Computed values

Formula, Symmetry, Functional, Remark, Result
monoclinic Li3ScO2(N3)2, C2/m, r2SCAN, -, unit-cell volume 245.3 Å³; number of formula units Z 2
tetragonal Zr4Se3S, I4mm, GFN1-xTB (tight binding), doubtful: it relaxed to a cell whose proportions differ from the given one's by over 8%, unit cell volume 345.3 Å³; number of formula units Z 2
triclinic BeAg2GeTe3Se, P1, HSE06, -, conventional cell volume (Z = 1) 218.0 Å³
cubic thorium (Th), Im-3m, r2SCAN, -, unit cell volume 64.92 Å³; number of atoms in the cell 2; volume per atom 32.46 Å³
Sn3Si2C, I-4m2, PBE, -, volume of the conventional unit cell (12 atoms) 288.8 Å³
orthorhombic Rh3Sn, Fmmm, SCAN+rVV10, -, unit cell volume 238.0 Å³; number of atoms in the cell 16
AlZn3, R-3m, r2SCAN+D3(BJ), -, "cell volume (hexagonal axes, 12 atoms) 174.3 Å³"
tetragonal LiHf3N4, I4/mmm, r2SCAN, -, unit cell volume (Z = 2) 177.9 Å³
Ba2FeTaO6, Fm-3m, r2SCAN+U, -, volume of the unit cell 535.2 Å³; number of atoms in the cell 40
CaTiN2, R-3m, r2SCAN, -, volume of the conventional unit cell (hexagonal axes) 138.1 Å³; number of formula units Z 3; volume per atom 11.51 Å³
monoclinic Ge3Zn5O8, Pm, PBE, -, cell volume V (16 atoms) 229.5 Å³; volume per atom 14.34 Å³
tetragonal W8SiGe3, P422, TM, -, unit cell volume 179.5 Å³; number of formula units Z 1; volume per atom 14.96 Å³
tetragonal Mn4NiAl5, P4/mmm, PET-OMat-S (machine-learned potential), -, unit cell volume 130.1 Å³; number of formula units Z 1
tetragonal WCSi, I4mm, r2SCAN, -, unit cell volume 75.67 Å³; number of atoms in the cell 6
rhombohedral Rb3La3ZrTe8, R-3m, r2SCAN+rVV10, -, "unit cell volume (hexagonal axes, Z = 3) 1866 Å³"
orthorhombic silicon ditelluride (SiTe2), Ibam, rev-vdW-DF2, -, unit cell volume 411.5 Å³; number of atoms in the cell 12
tetragonal Ca4Cu4SbAs3, I4mm, r2SCAN+D4, -, volume of the unit cell 481.4 Å³; number of formula units Z 2
Ti3GaC, Cmcm, r2SCAN+D3(BJ)-ATM, -, unit-cell volume (20 atoms) 278.0 Å³; volume per atom 13.90 Å³
rhombohedral Mg2ScNbO6, R3, PBE, -, "cell volume V (hexagonal axes, Z = 3) 339.3 Å³"
cubic AlLa, Pm-3m, LDA, -, volume of the unit cell (Z = 1) 52.57 Å³
full-Heusler Ru2VGe, -, r2SCAN, -, unit cell volume 214.1 Å³; number of atoms in the cell 16; volume per atom 13.38 Å³
rhombohedral Zn2FeGaTi2(PO4)6, R3, r2SCAN+U, -, "unit cell volume (hexagonal axes, Z = 3) 1291 Å³"
cubic CsLa27As26, Pm-3m, r2SCAN+rVV10, -, unit-cell volume (54 atoms) 1409 Å³
orthorhombic potassium azide (KN3), Pnnm, PBE0, -, unit-cell volume (8 atoms) 162.0 Å³